| Crystal | Space group | Functional | Result |
|---|---|---|---|
| Ti2CO | I41/amd | DFT-r2SCAN | volume per atom 10.0 Å³ per atom |
| ordered W0.25Mo0.75Se2 | P-6m2, no. 187 | GW (G0W0 from r2SCAN) | calculated band gap 1.30 eV |